compound, symmetry, theory, remark, result
Ga2In2Pd3, "Immm, No. 71", DFT-r2SCAN, -, conventional cell volume 247.0 Å³; number of atoms in the cell 14
GeP4Pb2Sn, "I-4, No. 82", DFT-HSE06, -, conventional cell volume 410.1 Å³; number of formula units Z 2
CdBe4Te5, I-4, DFT-r2SCAN, -, conventional cell volume 495.2 Å³; number of atoms in the cell 20
Cl6I2Sn, "P-1, No. 2", rev-vdW-DF2, -, conventional cell volume 279.9 Å³; number of formula units Z 1
MoZn7, Fm-3m, PET-OMat-S (machine-learned potential), -, conventional cell volume (Z = 4) 479.2 Å³
zinc-blende GaN, "F-43m, No. 216", Stillinger-Weber (force field), -, conventional cell volume (8 atoms) 91.87 Å³
AsCuN2U2, "P6_3/mmc, No. 194", DFT-r2SCAN, -, conventional cell volume 202.6 Å³; number of formula units Z 2
Li2O4TaZn, "P-6m2, No. 187", WC, -, conventional cell volume (8 atoms) 87.81 Å³
MoSi4W, "C2/m, No. 12", MACE-MPA-0 (machine-learned potential), -, conventional cell volume 162.4 Å³; number of formula units Z 2; volume per atom 13.53 Å³
AuCuPd2Sn4, "P-3m1, No. 164", DFT-HSE06, -, conventional cell volume 162.5 Å³; number of atoms in the cell 8
Pb3HgS4, P1, DFT-r2SCAN, -, conventional cell volume (16 atoms) 423.1 Å³
AlGeTe3, "P-31m, No. 162", r2SCAN+rVV10, -, conventional cell volume 298.6 Å³; number of atoms in the cell 10
FeIn3Mn2, "P4/mmm, No. 123", DFT-PBEsol, -, conventional cell volume (Z = 1) 97.10 Å³
C7GeSi7Sn, "R3m, No. 160", MACE-MPA-0 (machine-learned potential), -, "conventional cell volume (hexagonal axes, 48 atoms) 592.1 Å³"
CdSe2Te2Zn3, "Pmm2, No. 25", DFT-HSE06, -, conventional cell volume 219.3 Å³; number of formula units Z 1
Mg5S4Te, "I-4m2, No. 119", DFT-PBEsol, -, conventional cell volume 488.1 Å³; number of formula units Z 2
SrZnO2, P3121, DFT-HSE06, -, conventional cell volume (12 atoms) 183.0 Å³
CN2Nb2Ta, "P-6m2, No. 187", MACE-MPA-0 (machine-learned potential), -, conventional cell volume 66.49 Å³; number of atoms in the cell 6; volume per atom 11.08 Å³
Tl2(C2H2O4)(C2O4), "P2_1/c, No. 14", r2SCAN+rVV10, -, conventional cell volume (32 atoms) 392.6 Å³
Ba2BeN2, "I4/mmm, No. 139", TPSS, -, conventional cell volume (Z = 2) 204.5 Å³; volume per atom 20.45 Å³
AlCa3O12Ti3Y, "P1, No. 1", B3LYP, -, conventional cell volume 222.2 Å³; number of atoms in the cell 20
MnRu2Ta, "P4/mmm, No. 123", PET-OMat-S (machine-learned potential), -, conventional cell volume 59.21 Å³; number of formula units Z 1
Na2NbO6Ru, "C2/m, No. 12", DFT-r2SCAN, -, conventional cell volume 227.0 Å³; number of atoms in the cell 20; volume per atom 11.35 Å³
half-Heusler BiNiY, -, MACE-MPA-0+D3(BJ) (machine-learned potential), -, conventional cell volume 266.0 Å³; number of atoms in the cell 12
CHf2In2, "R-3m, No. 166", DFT-r2SCAN, -, "conventional cell volume (hexagonal axes, 15 atoms) 291.5 Å³; volume per atom 19.44 Å³"
CoN2Tb, "P4/mmm, No. 123", DFT-r2SCAN, -, conventional cell volume 46.40 Å³; number of formula units Z 1
Ba2S4Sn, "P2_1/c, No. 14", DFT-r2SCAN, -, conventional cell volume (28 atoms) 822.1 Å³; volume per atom 29.36 Å³
O5W2, "C2/c, No. 15", AM05, -, conventional cell volume 329.0 Å³; number of formula units Z 4
AgFSeSr, "P4/nmm, No. 129", DFT-r2SCAN, -, conventional cell volume 161.3 Å³; number of atoms in the cell 8; volume per atom 20.16 Å³
CrFe5Zn2, "I4/mmm, No. 139", DFT-r2SCAN, doubtful: it relaxed to a cell whose proportions differ from the given one's by over 8%, conventional cell volume (Z = 2) 198.3 Å³
Cd2MgTe4Zn, "I-4, No. 82", DFT-HSE06, -, conventional cell volume 533.9 Å³; number of formula units Z 2; volume per atom 33.37 Å³
Ag2ScInF12, P-1, DFT-r2SCAN, -, conventional cell volume 233.1 Å³; number of formula units Z 1